Simulation summary

monoclinic In2Ca2O5 (space group C2/c)
functional: LDA
conventional cell volume (Z = 4): 475.1 Å³

triclinic Ti7PbO16 (space group P1)
functional: r²SCANh
conventional cell volume: 265.9 Å³
number of formula units Z: 1

NaZn4As3 (space group R-3m)
functional: r²SCAN
conventional cell volume (hexagonal axes): 485.3 Å³
number of formula units Z: 3

rhombohedral ScBiO3 (space group R3m)
functional: PBEsol
conventional cell volume (hexagonal axes): 215.1 Å³
number of formula units Z: 3

monoclinic PtNbS4 (space group C2/m)
functional: vdW-DF2
conventional cell volume: 266.0 Å³
number of atoms in the cell: 12
volume per atom: 22.16 Å³

BaN2 (space group C2/c)
functional: r²SCAN+rVV10
conventional cell volume (12 atoms): 218.8 Å³
volume per atom: 18.23 Å³

rhombohedral MnSe (space group R-3m)
functional: LAK
conventional cell volume (hexagonal axes, Z = 3): 125.2 Å³
volume per atom: 20.87 Å³

cubic La4AsP3 (space group Pm-3m)
functional: PBEsol
conventional cell volume: 217.1 Å³
number of formula units Z: 1

MnS3 (space group P63/mcm)
functional: PBE
conventional cell volume: 290.6 Å³
number of formula units Z: 4

TiN
functional: vdW-DF-cx
conventional cell volume: 74.80 Å³
number of atoms in the cell: 8
volume per atom: 9.350 Å³

cubic GeSi5N8 (space group F-43m)
functional: GFN1-xTB (tight binding)
conventional cell volume: 517.1 Å³
number of formula units Z: 4

hexagonal GaInS2 (space group P6_3mc)
functional: PBE+D3(BJ)
conventional cell volume: 190.6 Å³
number of formula units Z: 2